Computed values

1. Cr2SiB2 (Cmmm): DFT-r2SCAN Cr 3d partial density of states at the Fermi level per eV per Cr atom 0.65, Si 3p partial density of states at the Fermi level per eV per Si atom 0.049, B 2p partial density of states at the Fermi level per eV per B atom 0.033